Calculated properties

| compound | symmetry | system | functional | remark | result | experiment |
|---|---|---|---|---|---|---|
| Na₄TlCl₅ | Immm | - | r²SCAN+rVV10 | - | b-axis hole effective mass 0.24 m_0; hole effective mass along the a axis 16 m_0 | - |
| Ni₃Cu₃Zn₂ | Pmmm | - | DFT-r2SCAN | - | absorption cross section per unit volume of a small sphere in water from 400 to 700 nm 17 μm²/μm³; absorption cross section per unit volume of a small sphere in water from 700 to 1350 nm 4.4 μm²/μm³ | - |
| CoGaAl₂ | Cmcm | (010) biaxial strain, ε = -3% | PET-OMat-S (machine-learned potential) | - | mean atomic volume 13.8 Å3/atom | - |
| Nb₃Hf₃GeSi₂ | P6̄2m | - | optPBE-vdW | - | calculated band gap 0.00 eV | - |
| Sr₂PdIrO₆ | C2/m | - | DFT-r2SCAN | - | stiffness matrix element C46 5.2 GPa | - |
| SrGa₂P₂ | P6₃/mmc | - | DFT-r2SCAN | - | magnetic moment per atom 0.00 μ_B/atom | - |
| LaCmBr₃Cl₃ | P6̄ | - | HSE06+BSE | doubtful | binding energy Eb of the lowest-energy direct exciton 0.966 eV; first bright exciton energy EX 4.250 eV; n at 589 nm including e–h interaction 2.059 | - |
| cesium hydroxide | Cmc2₁ | - | RPBE | - | calculated band gap 2.45 eV | - |
| calcium pyrovanadate | C2/m | - | DFT-r2SCAN | - | electron Fröhlich coupling constant 4.73; polaron binding energy for electrons 337 meV; average LO phonon energy 67 meV | - |
| ZrMoAl | Cmcm | - | r²SCAN, for the best-conducting or the mean polarisation | above a zero of ε1 at 0.93 eV that is too damped to count | Epl of the lowest plasmon mode (best-conducting or average polarization) 17.91 eV | - |
| BaZnSnS₄ | Fdd2 | Zn monovacancy, 16b (0.07, 0.13, 0.21) | r²SCAN+rVV10 with HSE06 band edges | further charges may be stable | unpaired electron count at charge +2 0.00; unpaired electron count at charge 0 0.00; unpaired electron count at charge -1 1; unpaired electron count at charge -2 0.00 | - |
| MgNi₂RhB | P4/mmm | - | DFT-r2SCAN | - | average volume of magnesium atoms by Bader partitioning 5.5 Å^3; average volume of nickel atoms by Bader partitioning 13.8 Å^3; average volume of rhodium atoms by Bader partitioning 19.5 Å^3; average volume of boron atoms by Bader partitioning 6.9 Å^3 | - |
| Pt₈Co₂ZnHg | I4/mmm | - | DFT-r2SCAN | without LO-TO splitting | highest-frequency Γ mode without LO–TO splitting 240 cm-1 | - |
| Cs₂NaTiF₆ | Fm3̄m | - | DFT-r2SCAN | - | unit-cell parameter a 8.757 angstrom; ρ 4.458 g/cc; mean nearest-neighbor separation 2.252 angstrom; shortest interatomic contact 1.990 angstrom | - |
| Bi₂InSe₄ | R3̄m | - | optB88-vdW | - | mean atomic volume 28.4 Å3/atom | - |
| ruthenium disulfide | Pnnm | - | DFT-HSE06 | - | ρ 6.084 g/cc; mean nearest-neighbor separation 2.211 angstrom; unit-cell parameter a 4.500 angstrom; b-axis length 5.607 angstrom; c lattice constant 3.574 angstrom; mean distance between the sulfur site and the 4 closest atoms 2.295 angstrom | RuS2 (C2 type, Pa-3): density = 6.14 g/cm³ |
| Ag₂VF₆ | P4₂/mnm | - | r²SCAN+U | - | electron band mass 27.00 m_0 | - |
| Rb₄CrSe₄ | P4₂/nmc | - | r²SCAN+rVV10 | - | formation energy from the elements -1.16 eV per atom | - |
| BaCa₂Ag₂ | I4/mmm | - | DFT-r2SCAN | - | calculated band gap 0.00 eV | - |
| amorphous Y2O3 | - | interstitial C, mean over sites | DFT-HSE06 | this method failed its lab check; a learned potential made the glass | effective on-site correlation energy U at charge +3 -1.57 eV; effective on-site correlation energy U at charge +2 1.87 eV; effective on-site correlation energy U at charge +1 -0.21 eV; effective on-site correlation energy U at charge 0 -0.19 eV; effective on-site correlation energy U at charge -1 0.31 eV; effective on-site correlation energy U at charge -2 0.69 eV | - |
| CrTi₂S₄ | C2/m | - | DFT-r2SCAN | - | Pugh's ratio B/G 1.39; longitudinal elastic wave velocity (vl) 6.22 km/s; transverse speed of sound 3.77 km/s; mean sound velocity vm 4.16 km/s; Debye temperature θD 482 K; lower limit of lattice thermal conductivity 1.2 W m⁻¹ K⁻¹ | - |
| SrLaF₅ | C2/c | - | DFT-HSE06 | - | formation energy from the elements -4.18 eV per atom | - |
| ScZrMo₂C₃ | Cm | - | DFT-r2SCAN | - | unscreened Drude plasma frequency ħω_p 3.48 eV; smallest principal value of unscreened ħω_p 3.28 eV; lowest bulk plasmon energy 21.74 eV; solar energy absorption of an opaque layer 48 %; visible transmittance T_vis at a film thickness of 10 nm 24 %; hyperbolic window width 0.00 eV | - |
| Sr₃BN₃ | P4/mmm | Sr monovacancy, Wyckoff site 2h, x = 0.5, y = 0.5, z = 0.29 | r²SCAN with HSE06 band edges | - | charge-state transition level (0/−) referenced to the VBM 0.03 eV; charge-state transition level (0/−) under the CBM 1.30 eV; charge-state transition level (−/2−) referenced to the VBM 0.12 eV; charge-state transition level (−/2−) under the CBM 1.21 eV | - |
| amorphous In84Si16 oxide | - | - | r²SCAN+rVV10 | a learned potential made the glass | mass density 6.228 g/cc; modulus of elasticity in tension 103.665 GPa; average number of nearest neighbors per cation 5.338; mean bond length ⟨d⟩ 2.098 angstrom; ΔEf -1.992 eV per atom | - |
| Eu₂CdAs₂ | Cmc2₁ | (100) slab, Eu₂CdAs₂ termination above Eu₂CdAs₂ | r²SCAN+rVV10 | - | surface relaxation Δz of the outer Cd atoms (relative to the slab center, outward positive) -0.01 angstrom | - |
| ZnGaON | Pmc2₁ | T/K = 300 | DFT-r2SCAN | - | phonon frequency below which 50% of the heat is carried for a grain size of 100 nm 107 cm-1; phonon frequency below which 90% of the heat is carried for a grain size of 100 nm 213 cm-1 | - |
| C₈H₁₁ClCuN₂O₃S | P1̄ | - | r²SCAN+rVV10 | - | magnitude of the S quadrupole coupling constant 5.11 MHz; S NQR frequency ν_NQR (highest line) 2.68 MHz; electric field gradient Vzz at Cl 10.2 ×10²¹ V/m²; η of the EFG at Cl 0.81; magnitude of the Cl quadrupole coupling constant 20.1 MHz; Cl NQR frequency ν_NQR (highest line) 11.1 MHz | - |
| Li₃FeO₂F₂ | P2/c | - | r²SCAN+U | - | separation of the two highest valence bands in the VBM spin channel 0.00 eV | - |
| Ag₆In₃Al | P2₁/m | - | DFT-r2SCAN | - | average QTAIM charge of Ag -0.27 e; average QTAIM charge of In 0.23 e; average QTAIM charge of Al 0.94 e | - |
| CsKNiI₄ | P2₁/m | - | r²SCAN+U+rVV10 | - | mean atomic volume 41.2 Å3/atom | - |
| Ge–Sb–Te glass (32 at.% Ge, 5 at.% Sb and 63 at.% Te) | - | - | r²SCAN+rVV10 | a learned potential made the glass | mass density 5.489 g/cc; modulus of elasticity in tension 22.891 GPa; ⟨CN⟩ 2.780; mean bond length ⟨d⟩ 2.730 angstrom; ΔEf 0.050 eV per atom | - |